First-principles data

crystal, space group, functional, fraction of the CBM spin texture along a single axis (HSE06) [%], CBM spin splitting (HSE06) [meV], bandgap calculated using HSE06 with SOC [eV], valence-band-edge spin splitting calculated with HSE06 [meV], "αR (CBM, HSE06) [eV Å]", overall uniaxial spin fraction at the conduction band minimum in HSE06 [%]
PbHgS2, "P3m1, #156", HSE06 with spin-orbit coupling, 50, 4, 1.16, 58, 0.34, 50